With DFT (r2SCAN), we obtain for Ba5As3O12Cl apatite (at 300 K) a frequency below which heat is carried in 100 nm grains (50%) of 36 cm-1 and a frequency below which heat is carried in 100 nm grains (90%) of 117 cm-1.
With DFT (r2SCAN), we obtain for Fe5VTa2B2 in P4/mbm a states at the Fermi level of 0.32 per eV per atom.
With MACE-MPA-0 (machine-learned potential), we obtain for ordered InAs0.8P0.2 in Imm2 a bulk modulus of 56 GPa.
Calculations on ZnIrZr6 in R-3 with DFT (r2SCAN) yield a volume of 20 Å³/atom.
Calculations on RhCdBi2O6 in R3 with DFT (r2SCAN) yield a field gradient Vzz (Cd) of 6.58 ×10²¹ V/m², a field gradient's asymmetry (Cd) of 0.00, a field gradient Vzz (Rh) of 1.02 ×10²¹ V/m² and a field gradient's asymmetry (Rh) of 0.00.
Calculations on C12H14CuN4O5 in C2 with r2SCAN+rVV10 and HSE06 yield an elastic constant (C46) of -0.8 GPa.
Calculations on MnYS3 in Pnma (at 600 K) with DFT (r2SCAN) yield a lattice thermal conductivity (a) of 0.94 W/(m K), a lattice thermal conductivity (b) of 1.1 W/(m K) and a lattice thermal conductivity (c) of 0.98 W/(m K).
With PBEsol+SOC, we obtain for SnNbMoS6 in P3m1 a density of states within about 0.2 eV of the Fermi level of 0.378 states/eV per atom.
With r2SCAN+SOC, we obtain for WPd2Ag in P4/mmm a density of states within about 0.2 eV of the Fermi level of 0.480 states/eV per atom and a mean Fermi velocity of 5.845 10⁵ m/s.
Calculations on AgCSO3F3 in R-3 with r2SCAN and r2SCAN+rVV10 yield a highest polar longitudinal frequency of 1267 cm-1.
With DFT (r2SCAN), we obtain for CrLa2MgO6 in R-3 (+1.6% biaxial strain in the (0001) plane) a reflectance at 589 nm of 15.07 %, a refractive index at 589 nm of 2.235, an extinction coefficient at 589 nm of 0.249, a refractive index at 193 nm of 2.263 and an extinction coefficient at 193 nm of 1.135.
With DFT (r2SCAN), we obtain for a (01-18)-oriented surface of TcMo3V4 in R-3m a work function of 4.6 eV.
With DFT (r2SCAN), we obtain for Zn2Ba2CsF9 in R3m a field gradient Vzz (Cs) of 3.01 ×10²¹ V/m², a field gradient's asymmetry (Cs) of 0.00, a quadrupole coupling size (Cs) of 0.249 MHz and a highest NQR line (Cs) of 0.053 MHz.
With DFT (r2SCAN), we obtain for V3Cr7 in C2/m a log moment slope with log volume of 2.45 and a hydrostatic bulk modulus of 117 GPa.
Calculations on SnAlCuS4 in Imma with DFT (r2SCAN) yield a quadrupole coupling size (Al) of 0.821 MHz, a highest NQR line (Al) of 0.227 MHz, a field gradient Vzz (Sn) of -2.46 ×10²¹ V/m² and a field gradient's asymmetry (Sn) of 0.40.
With DFT (r2SCAN), we obtain for Na3CoO2 in P42/mnm a highest phonon frequency of 770 cm-1, a mean phonon frequency of 251 cm-1, a Debye temperature of the mean phonon frequency of 482 K, a widest phonon gap of 268 cm-1, a zero point energy of 46.7 meV/atom and an isochoric specific heat at 298 K of 0.808 J/(g K).
Calculations on CrP2O8 in C2/c with DFT (r2SCAN) yield an elastic constant (C44) of 23.8 GPa, an elastic constant (C55) of 42.0 GPa, an elastic constant (C66) of 42.4 GPa, an elastic constant (C15) of 17.3 GPa, an elastic constant (C25) of -23.8 GPa and an elastic constant (C35) of 37.0 GPa.
Calculations on the S vacancy in HfP2S6 in Fdd2 (site 16b at 0.01 0.22 0.99) with r2SCAN+rVV10 with HSE06 band edges (remark: further charges may be stable; From another starting structure this defect rearranged the whole cell, so a lower form exists, its energies are upper limits, and its levels may be wrong) yield a unpaired electrons (charge +1) of 1 and a unpaired electrons (charge 0) of 0.00.
With DFT (r2SCAN), we obtain for Au3Pd4Mg in I4/mmm an interband ε2 (3 eV) of 11 and an interband ε2 (5 eV) of 4.8.
Calculations on a (010)-oriented surface of InAgSeS in Cc (outermost layer InSeS, subsurface Ag) with r2SCAN+rVV10 yield an outer atoms move out from slab middle (Se) of -0.01 Å, an outer atoms move out from slab middle (In) of -0.53 Å and an outer atoms move out from slab middle (S) of 0.34 Å.
With PET-MAD-S 1.6 (machine-learned potential), we obtain for SnNi in P6_3/mmc a lowest optical phonon at the zone centre (negative if imaginary) of 135.0 cm⁻¹.
Calculations on BaZnSe2O6 in P2_1/c with hybrid DFT (HSE06) yield a calculated band gap of 5.7 eV. When BaZnSe2O6 (monoclinic) is measured, the optical gap is 3.8 eV.
Calculations on ZnNa4As2 in R-3m with DFT (PBEsol) (remark: without LO-TO splitting) yield a highest zone-center phonon frequency of 332 cm-1.
With r2SCAN+SOC, we obtain for Pt9Pd2Cr in P4/mmm an orbital moments (spins along c, Cr) of 0.109 μB and an orbital moments (spins along a, Cr) of 0.139 μB.
With r2SCAN+SOC, we obtain for Li2Cr2O7·2H2O in C2/c a r2SCAN gap with the coupling of 2.90 eV.
With DFT (r2SCAN), we obtain for Mg2Sb in P4/nmm a wavelength (dip in reflectance) of 720 nm and a reflectance (dip in reflectance) of 36 %.
With the RPA on formation and cohesion (on r2SCAN's orbitals), we obtain for SrCa2Sb2 in P-3m1 a cohesive energy by the RPA of 3.20 eV per atom and a formation energy by the RPA of -1.18 eV per atom.
Calculations on Cr6W7 in R-3m with DFT (r2SCAN) yield an elastic constant (C11) of 416 GPa, an elastic constant (C12) of 291 GPa, an elastic constant (C13) of 205 GPa, an elastic constant (C33) of 480 GPa, an elastic constant (C44) of 102 GPa and an elastic constant (C14) of 9.4 GPa.
With r2SCAN+rVV10, we obtain for ordered W0.5Mo0.5Se2 in P-3m1 a formation energy of -0.7 eV/atom.
With DFT (r2SCAN), we obtain for PdZnO3 in R-3 (at 300 K) a lattice thermal conductivity of 12 W/(m K), an isotopically pure lattice thermal conductivity of 12 W/(m K), a lattice thermal conductivity in 100 nm grains of 6.6 W/(m K), a lattice thermal diffusivity of 3.9 mm²/s, an isochoric heat capacity of 2.96 MJ/(m³ K) and a heat capacity weighted anharmonic linewidth percent of frequency of 1.2.
Calculations on Cu2TiMg in Fm-3m with DFT (r2SCAN) yield a formation energy of -0.1 eV/atom.
Calculations on NiSrGe in P2_13 with hybrid DFT (HSE06) yield a calculated band gap of 0.0 eV.